Computed values

Q: What does r2SCAN give for RhO₂H (space group #31)?
A: The isochoric heat capacity (50 K) is 3.6 J/(mol K), the isochoric heat capacity (100 K) is 15.2 J/(mol K), the isochoric heat capacity (200 K) is 38.0 J/(mol K), the isochoric heat capacity (298 K) is 53.6 J/(mol K), the isochoric heat capacity (600 K) is 76.8 J/(mol K) and the isochoric heat capacity (1000 K) is 88.8 J/(mol K).

Task: estimate the r2SCAN+U result for MnMgSiO₅ (space group #2).
Answer: isochoric heat capacity (50 K) 10.4 J/(mol K), isochoric heat capacity (100 K) 40.0 J/(mol K), isochoric heat capacity (200 K) 96.8 J/(mol K), isochoric heat capacity (298 K) 132.8 J/(mol K), isochoric heat capacity (600 K) 176.0 J/(mol K) and isochoric heat capacity (1000 K) 190.4 J/(mol K)

Task: estimate the r2SCAN+U result for Co2(SeO3)F2 (space group Pnma).
Answer: isochoric heat capacity (50 K) 24.8 J/(mol K), isochoric heat capacity (100 K) 72.8 J/(mol K), isochoric heat capacity (200 K) 132.0 J/(mol K), isochoric heat capacity (298 K) 160.0 J/(mol K), isochoric heat capacity (600 K) 187.2 J/(mol K) and isochoric heat capacity (1000 K) 194.4 J/(mol K)

In experiments on GaN (P63mc), the heat capacity is 35.4 J/(mol K) (single crystal, 298 K, DSC).
Q: What does r2SCAN give for rock-salt GaN (space group Fm-3m)?
A: The isochoric heat capacity (50 K) is 4.2 J/(mol K), the isochoric heat capacity (100 K) is 16.0 J/(mol K), the isochoric heat capacity (200 K) is 31.8 J/(mol K), the isochoric heat capacity (298 K) is 39.4 J/(mol K), the isochoric heat capacity (600 K) is 46.8 J/(mol K) and the isochoric heat capacity (1000 K) is 48.8 J/(mol K).

In experiments on VNaO3 (C2/c), the heat capacity is 100 J/(mol K) (298 K).
Q: What does r2SCAN give for α-VNaO₃ (space group #15)?
A: The isochoric heat capacity (50 K) is 19.0 J/(mol K), the isochoric heat capacity (100 K) is 47.0 J/(mol K), the isochoric heat capacity (200 K) is 78.5 J/(mol K), the isochoric heat capacity (298 K) is 94.0 J/(mol K), the isochoric heat capacity (600 K) is 113.5 J/(mol K) and the isochoric heat capacity (1000 K) is 120.0 J/(mol K).

Task: estimate the r2SCAN result for VCu₂AgSe₄ (space group #111).
Answer: isochoric heat capacity (50 K) 65.6 J/(mol K), isochoric heat capacity (100 K) 128.0 J/(mol K), isochoric heat capacity (200 K) 173.6 J/(mol K), isochoric heat capacity (298 K) 187.2 J/(mol K), isochoric heat capacity (600 K) 196.0 J/(mol K) and isochoric heat capacity (1000 K) 198.4 J/(mol K)

Q: What does r2SCAN give for Cd₂PCl₂ (space group #14)?
A: The isochoric heat capacity (50 K) is 51.5 J/(mol K), the isochoric heat capacity (100 K) is 84.0 J/(mol K), the isochoric heat capacity (200 K) is 108.5 J/(mol K), the isochoric heat capacity (298 K) is 116.5 J/(mol K), the isochoric heat capacity (600 K) is 122.5 J/(mol K) and the isochoric heat capacity (1000 K) is 124.0 J/(mol K).

Task: estimate the r2SCAN result for orthorhombic TiGd₂O₅.
Answer: isochoric heat capacity (50 K) 29.6 J/(mol K), isochoric heat capacity (100 K) 68.8 J/(mol K), isochoric heat capacity (200 K) 128.8 J/(mol K), isochoric heat capacity (298 K) 158.4 J/(mol K), isochoric heat capacity (600 K) 187.2 J/(mol K) and isochoric heat capacity (1000 K) 195.2 J/(mol K)

Q: What does r2SCAN give for Ta₂Sr₄O₉ (space group #165)?
A: The isochoric heat capacity (50 K) is 64 J/(mol K), the isochoric heat capacity (100 K) is 146 J/(mol K), the isochoric heat capacity (200 K) is 249 J/(mol K), the isochoric heat capacity (298 K) is 302 J/(mol K), the isochoric heat capacity (600 K) is 352 J/(mol K) and the isochoric heat capacity (1000 K) is 366 J/(mol K).

Task: estimate the r2SCAN result for CuAl2Cr3S8 (space group R3m).
Answer: isochoric heat capacity (50 K) 41 J/(mol K), isochoric heat capacity (100 K) 136 J/(mol K), isochoric heat capacity (200 K) 258 J/(mol K), isochoric heat capacity (298 K) 302 J/(mol K), isochoric heat capacity (600 K) 336 J/(mol K) and isochoric heat capacity (1000 K) 344 J/(mol K)

Measurements on KF (Fm-3m) find a heat capacity of 49.04 J/(mol K) (298 K).
Task: estimate the r2SCAN result for B2 KF.
Answer: isochoric heat capacity (50 K) 13.2 J/(mol K), isochoric heat capacity (100 K) 31.8 J/(mol K), isochoric heat capacity (200 K) 44.0 J/(mol K), isochoric heat capacity (298 K) 47.0 J/(mol K), isochoric heat capacity (600 K) 49.2 J/(mol K) and isochoric heat capacity (1000 K) 49.6 J/(mol K)

Task: estimate the r2SCAN result for NiDyP (space group #194).
Answer: isochoric heat capacity (50 K) 19.5 J/(mol K), isochoric heat capacity (100 K) 43.2 J/(mol K), isochoric heat capacity (200 K) 62.4 J/(mol K), isochoric heat capacity (298 K) 68.7 J/(mol K), isochoric heat capacity (600 K) 73.2 J/(mol K) and isochoric heat capacity (1000 K) 74.1 J/(mol K)

Task: estimate the r2SCAN result for GaAl(PO4)2 (space group C2).
Answer: isochoric heat capacity (50 K) 35 J/(mol K), isochoric heat capacity (100 K) 77 J/(mol K), isochoric heat capacity (200 K) 142 J/(mol K), isochoric heat capacity (298 K) 186 J/(mol K), isochoric heat capacity (600 K) 253 J/(mol K) and isochoric heat capacity (1000 K) 280 J/(mol K)

Q: What does r2SCAN+U+rVV10 give for FeCs₄O₃ (space group #2)?
A: The isochoric heat capacity (50 K) is 92.0 J/(mol K), the isochoric heat capacity (100 K) is 139.2 J/(mol K), the isochoric heat capacity (200 K) is 171.2 J/(mol K), the isochoric heat capacity (298 K) is 183.2 J/(mol K), the isochoric heat capacity (600 K) is 195.2 J/(mol K) and the isochoric heat capacity (1000 K) is 197.6 J/(mol K).

Task: estimate the r2SCAN+rVV10 result for NbTaBaS₆ (space group #143).
Answer: isochoric heat capacity (50 K) 70.2 J/(mol K), isochoric heat capacity (100 K) 124.2 J/(mol K), isochoric heat capacity (200 K) 182.7 J/(mol K), isochoric heat capacity (298 K) 203.4 J/(mol K), isochoric heat capacity (600 K) 218.7 J/(mol K) and isochoric heat capacity (1000 K) 222.3 J/(mol K)

Q: What does r2SCAN+rVV10 give for ZnErCsTe₃ (space group #63)?
A: The isochoric heat capacity (50 K) is 84.6 J/(mol K), the isochoric heat capacity (100 K) is 125.4 J/(mol K), the isochoric heat capacity (200 K) is 142.8 J/(mol K), the isochoric heat capacity (298 K) is 146.4 J/(mol K), the isochoric heat capacity (600 K) is 148.8 J/(mol K) and the isochoric heat capacity (1000 K) is 149.4 J/(mol K).

Q: What does r2SCAN+rVV10 give for vacancy-ordered double perovskite Rb2ZrCl6 (space group Fm-3m)?
A: The isochoric heat capacity (50 K) is 104.4 J/(mol K), the isochoric heat capacity (100 K) is 160.2 J/(mol K), the isochoric heat capacity (200 K) is 200.7 J/(mol K), the isochoric heat capacity (298 K) is 212.4 J/(mol K), the isochoric heat capacity (600 K) is 221.4 J/(mol K) and the isochoric heat capacity (1000 K) is 223.2 J/(mol K).

Q: What does r2SCAN give for Zr₃AlN₂ (space group #194)?
A: The isochoric heat capacity (50 K) is 16.8 J/(mol K), the isochoric heat capacity (100 K) is 57.0 J/(mol K), the isochoric heat capacity (200 K) is 103.8 J/(mol K), the isochoric heat capacity (298 K) is 124.2 J/(mol K), the isochoric heat capacity (600 K) is 142.2 J/(mol K) and the isochoric heat capacity (1000 K) is 147.0 J/(mol K).

Task: estimate the r2SCAN result for CoLiK₂H₆ (space group #164).
Answer: isochoric heat capacity (50 K) 33 J/(mol K), isochoric heat capacity (100 K) 63 J/(mol K), isochoric heat capacity (200 K) 97 J/(mol K), isochoric heat capacity (298 K) 125 J/(mol K), isochoric heat capacity (600 K) 185 J/(mol K) and isochoric heat capacity (1000 K) 219 J/(mol K)

Q: What does r2SCAN give for MoMgSr₂O₆ (space group #87)?
A: The isochoric heat capacity (50 K) is 37 J/(mol K), the isochoric heat capacity (100 K) is 90 J/(mol K), the isochoric heat capacity (200 K) is 160 J/(mol K), the isochoric heat capacity (298 K) is 196 J/(mol K), the isochoric heat capacity (600 K) is 233 J/(mol K) and the isochoric heat capacity (1000 K) is 243 J/(mol K).

Task: estimate the r2SCAN result for Rb2Cd(SeO3)2 (space group R-3m).
Answer: isochoric heat capacity (50 K) 79 J/(mol K), isochoric heat capacity (100 K) 140 J/(mol K), isochoric heat capacity (200 K) 195 J/(mol K), isochoric heat capacity (298 K) 223 J/(mol K), isochoric heat capacity (600 K) 257 J/(mol K) and isochoric heat capacity (1000 K) 267 J/(mol K)

Task: estimate the r2SCAN result for Tl3AsO4 (space group P63).
Answer: isochoric heat capacity (50 K) 79.2 J/(mol K), isochoric heat capacity (100 K) 112.8 J/(mol K), isochoric heat capacity (200 K) 147.2 J/(mol K), isochoric heat capacity (298 K) 165.6 J/(mol K), isochoric heat capacity (600 K) 188.0 J/(mol K) and isochoric heat capacity (1000 K) 195.2 J/(mol K)

Q: What does r2SCAN give for KCuGaF6 (space group P21/c)?
A: The isochoric heat capacity (50 K) is 46.8 J/(mol K), the isochoric heat capacity (100 K) is 101.7 J/(mol K), the isochoric heat capacity (200 K) is 163.8 J/(mol K), the isochoric heat capacity (298 K) is 190.8 J/(mol K), the isochoric heat capacity (600 K) is 215.1 J/(mol K) and the isochoric heat capacity (1000 K) is 220.5 J/(mol K).

Task: estimate the r2SCAN result for Ba2Zn(BO3)2 (space group R-3m).
Answer: isochoric heat capacity (50 K) 44 J/(mol K), isochoric heat capacity (100 K) 102 J/(mol K), isochoric heat capacity (200 K) 161 J/(mol K), isochoric heat capacity (298 K) 194 J/(mol K), isochoric heat capacity (600 K) 241 J/(mol K) and isochoric heat capacity (1000 K) 261 J/(mol K)